r²SCAN+D4 run on C₂H₅F₆N₂Bi (P2₁/c), using the C₂H₅F₆N₂Sb cell parameters finished: electron effective mass m* = 1.91 m0